Computed values

In2Al4AsP3Sb2 (No. 5) by PET-MAD-S 1.6 (machine-learned potential) => unit cell volume 606.6 Å³, number of atoms in the cell 24
CsCdAuS2 (Cmme) by r2SCANh => unit cell volume (Z = 4) 575.2 Å³
Al2InGa3AsN5 (No. 143) by PBEsol => unit cell volume 157.5 Å³, number of formula units Z 1
Mg3Cd2HgTe6 (Cm) by PET-MAD-S 1.6 (machine-learned potential) => unit cell volume (24 atoms) 829.4 Å³, volume per atom 34.56 Å³
Pd4CoCu3O8 (R-3m) by PBEsol (remark: doubtful) => unit cell volume (hexagonal axes) 515.8 Å³, number of atoms in the cell 48
stannite-type Cu2ZnGeTe4 by PET-OMat-S (machine-learned potential) => unit cell volume 448.2 Å³, number of atoms in the cell 16
Na3FeP2O8 (No. 15) by PBE+U => unit cell volume (56 atoms) 658.0 Å³, volume per atom 11.75 Å³
TaWSe4 (P-6m2) by PBE+D3(BJ) => unit cell volume 123.3 Å³, number of formula units Z 1, volume per atom 20.54 Å³
BeHgZn2S4 (No. 160) by BEEF-vdW => unit cell volume (hexagonal axes) 491.9 Å³, number of formula units Z 3
TiNiCuAl (No. 216) by PET-OMAD-S (machine-learned potential) => unit cell volume 204.3 Å³, number of atoms in the cell 16
U8VMo2Tc (No. 183) by r2SCAN+rVV10 => unit cell volume (Z = 1) 209.3 Å³
Ge9Si (No. 160) by r2SCAN => unit cell volume (hexagonal axes) 675.5 Å³, number of formula units Z 3, volume per atom 22.52 Å³
SrMgTe2 (P-3m1) by r2SCAN+rVV10 => unit cell volume (Z = 1) 125.2 Å³
Ti3W5 (Cmmm) by PET-OMat-S (machine-learned potential) => unit cell volume 256.7 Å³, number of formula units Z 2
MgAuZn2Se4 (No. 121) by WC => unit cell volume 382.6 Å³, number of formula units Z 2
Ta3In (No. 65) by r2SCAN => unit cell volume 150.6 Å³, number of formula units Z 2
Fe2Ge3 (No. 116) by r2SCAN+D3 => unit cell volume 274.6 Å³, number of atoms in the cell 20
AlInGaBSbAs3 (Pm) by PET-MAD-S 1.6 (machine-learned potential) => unit cell volume 183.2 Å³, number of formula units Z 1
HfIrAu2 (No. 123) by r2SCAN => unit cell volume 68.02 Å³, number of atoms in the cell 4
Ti2AlN (No. 12) by LDA => unit cell volume (8 atoms) 101.0 Å³
rock-salt LaSe (Fm-3m) by LAK => unit cell volume 238.2 Å³, number of formula units Z 4
MoNb4N5 (No. 71) by PET-MAD-S 1.6 (machine-learned potential) => unit cell volume (20 atoms) 214.3 Å³
ZrSiC2 (P3m1) by LDA => unit cell volume (Z = 1) 52.13 Å³
Tc2RuC (P-3m1) by r2SCAN => unit cell volume 94.96 Å³, number of atoms in the cell 8